We ran PBEsol on RbLaIn2Cl6 (R3) and found that its unit cell volume (hexagonal axes) is 1053 Å³, its number of formula units Z is 3 and its volume per atom is 35.10 Å³.
When LaScBr<sub>4</sub>Cl<sub>2</sub> (#6) is calculated with r²SCAN+D3(BJ), the unit cell volume (8 atoms) is 234.3 Å³.
When GaInAsSb (#160) is calculated with revTPSS, the unit cell volume (hexagonal axes) is 344.4 Å³, the number of formula units Z is 3 and the volume per atom is 28.70 Å³.
When rutile germania (#136) is calculated with LDA, the unit cell volume (Z = 2) is 54.94 Å³.
When Lu2BeO4 (Fddd) is calculated with r2SCAN, the unit cell volume (56 atoms) is 651.3 Å³ and the volume per atom is 11.63 Å³.
We ran PBEsol on InAlAsP (#25) and found that its unit cell volume (4 atoms) is 95.96 Å³ and its volume per atom is 23.99 Å³.
We ran vdW-DF3-opt2 on LiW<sub>2</sub>N<sub>4</sub>H<sub>3</sub> (#160) and found that its unit cell volume (hexagonal axes, 30 atoms) is 250.2 Å³ and its volume per atom is 8.340 Å³.
When Cu3Ga9O16 (P-1) is calculated with r²SCAN+U+rVV10, the unit cell volume (Z = 1) is 295.7 Å³.
When Zn<sub>4</sub>Pb<sub>2</sub>Se<sub>4</sub>TeS (#8) is calculated with PBEsol, the unit cell volume is 646.2 Å³ and the number of formula units Z is 2.
When Bi<sub>4</sub>SnTe<sub>7</sub> (#164) is calculated with r²SCAN+rVV10, the unit cell volume is 413.3 Å³, the number of formula units Z is 1 and the volume per atom is 34.44 Å³.
We ran r2SCAN on GaB (#147) and found that its unit cell volume (Z = 12) is 298.3 Å³ and its volume per atom is 12.43 Å³.
We ran r²SCAN+SOC on YCuIn<sub>3</sub> (#107) and found that its unit cell volume is 225.8 Å³, its number of formula units Z is 2 and its volume per atom is 22.58 Å³.
When Ag<sub>2</sub>Cu<sub>2</sub>Pd (#38) is calculated with PBEsol, the unit cell volume is 282.7 Å³ and the number of formula units Z is 4.
When BaLuCuFeO<sub>5</sub> (#99) is calculated with r²SCAN+U, the unit cell volume is 114.4 Å³ and the number of formula units Z is 1.
We ran PBE on HfCd (#129) and found that its unit cell volume is 87.25 Å³ and its number of atoms in the cell is 4.
When Ca<sub>2</sub>Ge<sub>4</sub>AsP<sub>3</sub> (#6) is calculated with r²SCAN+rVV10+SOC, the unit cell volume is 208.5 Å³, the number of formula units Z is 1 and the volume per atom is 20.85 Å³.